DFT results

Sr2Sb2Te (space group I4/mmm), (101) surface, 12.5 Å film
functional: MS0
remark: doubtful: it includes the strain energy of another functional's geometry
surface energy: 0.4 J/m²

CHfO$_2$Sc$_2$ (space group P6$_3$/mmc), (20$\bar{2}$1) face
functional: r2SCAN meta-GGA
surface energy: 1.7 J/m²

Al$_3$CoNi$_2$Ru$_2$ (space group R3m), (11$\bar{2}$0) face, 8.2 Å film
functional: DFT (PBEsol)
surface energy: 2.3 J/m²

BaSb$_2$Te$_4$ (space group I$\bar{4}$2d), (103) face
functional: r2SCAN meta-GGA
remark: perhaps lowered by a distortion
surface energy: 0.2 J/m²

CdCu$_2$Ge$_3$S$_8$ (space group C2), (111) face
functional: r2SCAN meta-GGA
remark: may be polar
surface energy: 0.4 J/m²

S$_4$Ti$_5$ (space group I4/m), (110) face, 19.7 Å film
functional: MS1
remark: doubtful: it includes the strain energy of another functional's geometry
surface energy: 0.6 J/m²

CuGeP$_2$ (space group I$\bar{4}$2d), (110) face, 5.6 Å film
functional: r2SCAN+D3(BJ)
surface energy: 1.2 J/m²

LaMgGa (space group P-62m), (20-21) surface
functional: DFT (PBEsol)
surface energy: 1.1 J/m²

AsCsSe$_4$Sr (space group P2$_1$), (001) face
functional: r2SCAN+rVV10
surface energy: 0.2 J/m²

LiHTe (space group Pmc21), (110) surface, 3.7 Å film
functional: SevenNet-0 (machine-learned potential)
surface energy: 0.2 J/m²

HfO$_8$Zr$_3$ (space group P1), (001) face
functional: r2SCAN meta-GGA
surface energy: 1.6 J/m²

Co$_9$Ta$_2$Ti (space group P4/mmm), (001) face
functional: r2SCAN meta-GGA
surface energy: 2.5 J/m²

Ag$_4$Cu (space group P4/nmm), (100) face, 7.1 Å film
functional: DFT (PBEsol)
surface energy: 1.3 J/m²

Li$_3$TaO$_4$ (trilithium tantalate) (space group C2/m), (010) face, 4.6 Å film
functional: SevenNet-l3i5 (machine-learned potential)
surface energy: 1.7 J/m²

Y6Bi2SbTe3 (space group C2/m), (001) surface, ending in half a plane of Te over Y and Bi
functional: r2SCAN+rVV10
surface energy: 1.2 J/m²

CaBi4O9 (space group P2/c), (010) surface
functional: r2SCAN meta-GGA
surface energy: 0.6 J/m²

Ba$_4$O$_4$Sr (space group I4mm), (114) face
functional: r2SCAN meta-GGA
surface energy: 0.3 J/m²

SrSnS3 (space group Pnma), (112) surface
functional: r2SCAN+rVV10
surface energy: 0.7 J/m²

PdTiZr (space group P4/nmm), (102) face
functional: r2SCAN+rVV10
surface energy: 2.1 J/m²

Mo$_4$Ta$_5$ (space group I4/mmm), (110) face, 20.4 Å film
functional: EAM (force field)
surface energy: 2.1 J/m²

Fe$_3$Ir$_3$Rh$_2$ (space group P4/mmm), (104) face
functional: r2SCAN meta-GGA
surface energy: 2.3 J/m²

Hg$_3$K$_2$Sn$_2$ (space group R$\bar{3}$m), (02$\bar{2}$1) face
functional: r2SCAN+rVV10
surface energy: 0.3 J/m²

Al$_3$RuZr$_2$ (space group P6$_3$/mmc), (20$\bar{2}$1) face
functional: r2SCAN meta-GGA
surface energy: 1.9 J/m²

Ir$_7$Rh$_3$ (space group C2/m), (010) face, 3.8 Å film
functional: DFT (PBEsol)
surface energy: 3.2 J/m²

Cd$_2$CuGaTe$_4$ (space group I$\bar{4}$2m), (102) face
functional: r2SCAN+rVV10
surface energy: 0.4 J/m²

LiGeTaO5 (space group C2/c), (001) surface, ending in half a plane of LiGeO over O
functional: r2SCAN meta-GGA
surface energy: 1.1 J/m²

Bi$_3$SbSe$_3$ (space group P2$_1$/m), (001) face, outermost layer SbSe, subsurface 2 Bi
functional: r2SCAN+rVV10
surface energy: 0.4 J/m²

BiInSe2 (space group C2/m), (100) surface, ending in half a plane of Bi over half a plane of Bi and 2 Se
functional: r2SCAN+rVV10
surface energy: 0.4 J/m²

SrCoRuO5 (space group C2/c), (11-2) surface
functional: r2SCAN meta-GGA
remark: perhaps lowered by a distortion
surface energy: 0.9 J/m²

Al$_3$As$_4$CuSiTe (space group P1), (01$\bar{2}$) face
functional: r2SCAN meta-GGA
surface energy: 0.7 J/m²

FeIr$_2$Mg (space group Fm$\bar{3}$m), (331) face
functional: r2SCAN meta-GGA
surface energy: 2.4 J/m²

InN$_2$Zr$_3$ (space group P6$_3$/mmc), (10$\bar{1}$0) face, outermost layer 0.5 In (out of InZr), subsurface Zr (out of ZrN), N (out of ZrN), In$_{0.5}$Zr (out of InZr) and ZrN
functional: r2SCAN meta-GGA
surface energy: 1.6 J/m²